When tetragonal Ga5P2AsSb2 [I-4m2] is calculated with DFT (LDA), the cell volume is 463.7 Å³, the number of formula units Z is 2 and the volume per atom is 23.19 Å³.
When tetragonal CsIn4As3Se2 [P-4m2] is calculated with r²SCAN+rVV10, the cell volume is 300.4 Å³, the number of atoms in the cell is 10 and the volume per atom is 30.04 Å³.
We ran r²SCAN+D3(BJ)-ATM on C12H8N2O4 [P-1] and found that its cell volume is 241.6 Å³ and its number of atoms in the cell is 26.
We ran PBE+D3 on cubic perovskite rubidium manganese fluoride and found that its cell volume (5 atoms) is 78.05 Å³ and its volume per atom is 15.61 Å³.
We ran DFT (r2SCAN) on wurtzite InN [P63mc] and found that its cell volume (Z = 2) is 62.56 Å³.
When KSn2I5 [Ima2] is calculated with r²SCAN+rVV10, the cell volume is 1214 Å³ and the number of atoms in the cell is 32.
We ran SCAN on rhombohedral RbBiSe2 [R-3m] and found that its cell volume (hexagonal axes, Z = 3) is 385.6 Å³ and its volume per atom is 32.13 Å³.
When Ba2ZrTiO6 [Fm-3m] is calculated with DFT (r2SCAN), the cell volume is 549.5 Å³ and the number of atoms in the cell is 40.
When Ba2GeSe2S2 [P21/m] is calculated with SevenNet-l3i5 (machine-learned potential), the cell volume (14 atoms) is 424.6 Å³ and the volume per atom is 30.33 Å³.
When monoclinic Ti2PtS4Se2 [Cm] is calculated with rev-vdW-DF2, the cell volume (18 atoms) is 358.0 Å³.
We ran PET-MAD-S 1.6 (machine-learned potential) on rock-salt AgCl [Fm-3m] and found that its cell volume (8 atoms) is 171.6 Å³.
We ran DFT (r2SCAN) on tetragonal Ti5Ru4Ag [P4/mmm] and found that its cell volume (Z = 1) is 150.0 Å³.
When cubic Cu3Ga [Fm-3m] is calculated with DFT (r2SCAN), the cell volume is 194.4 Å³ and the number of atoms in the cell is 16.
We ran DFT (r2SCAN) on monoclinic Cu2Ga5O2N [Cc] and found that its cell volume is 2195 Å³, its number of atoms in the cell is 160 and its volume per atom is 13.72 Å³.
We ran DFT (PBE) on Ca4Te3Se [Pm-3m] and found that its cell volume (8 atoms) is 249.6 Å³ and its volume per atom is 31.20 Å³.
We ran DFT (PBEsol) on triclinic Pt4Sn3GeSe4 [P1] and found that its cell volume is 239.8 Å³, its number of atoms in the cell is 12 and its volume per atom is 19.98 Å³.